Calculated properties

V substituting for W in Rh2WO6 (space group P42/mnm) (1 in 4) was studied in DFT-HSE06 (remark: doubtful: the run may have ended in a false, metastable or unconverged electronic or spin state), where its substitution energy equals 0.94 eV.
Within r2SCAN+rVV10, gallium at the indium position (Ga_In) (site 5 of 6) in monoclinic Al2In6P5Sb3 (space group Pm) (substituted fraction x = 1/12) is found to have a substitution energy of 0.16 eV.
Beryllium at the indium position (Be_In) in corundum-type diindium trioxide (substituted fraction x = 1/12) was studied in DFT-r2SCAN, where its substitution energy equals 1.68 eV.
Aluminum at the indium position (Al_In) (site 1 of 2) in trigonal GaIn4ScN6 (space group P3) (substituted fraction x = 1/12) was studied in r2SCAN+SOC (remark: doubtful: it includes the strain energy of another functional's geometry), where its substitution energy equals -2.90 eV.
Cl substituting for Se in TaMo3S6Se2 (space group P-6m2) (1 in 8) was studied in HSE06+D3(BJ), where its substitution energy equals -1.26 eV.
Within DFT-r2SCAN, gallium at the tin position (Ga_Sn) in orthorhombic SnCdCu2S2Se2 (space group Fmm2) (substituted fraction x = 1/4) is found to have a substitution energy of -0.67 eV.
Within DFT-PBEsol, arsenic at the gallium position (As_Ga) in niobium gallium carbide MAX phase (space group P6_3/mmc) (substituted fraction x = 1/8) (remark: doubtful) is found to have a substitution energy of -0.03 eV.
Within SevenNet-l3i5 (machine-learned potential), gold at the palladium position (Au_Pd) in tetragonal Zn2AgPd (space group P4/mmm) (substituted fraction x = 1/8) is found to have a substitution energy of 0.76 eV.
Within DFT-PBEsol, magnesium at the calcium position (Mg_Ca) in beta-CaB2H8 (space group P4_2/m) (substituted fraction x = 1/4) is found to have a substitution energy of 2.02 eV.
Germanium at the phosphorus position (Ge_P) in triclinic H3Sn2PCO3Cl2 (space group P-1) (substituted fraction x = 1/4) was studied in r2SCAN+rVV10 (remark: doubtful: it includes the strain energy of another functional's geometry), where its substitution energy equals 3.73 eV.
Within r2SCAN+D3(BJ), cesium at the potassium position (Cs_K) in monoclinic KHO (space group P2_1/c) (substituted fraction x = 1/24) is found to have a substitution energy of 0.39 eV.
Within DFT-HSE06, gold at the ruthenium position (Au_Ru) (next to 7 Al, 6 Ru and 1 Ta) in monoclinic Al5Ru6Ta (space group C2/m) (substituted fraction x = 1/18) (remark: doubtful: it includes the strain energy of another functional's geometry) is found to have a substitution energy of -0.29 eV.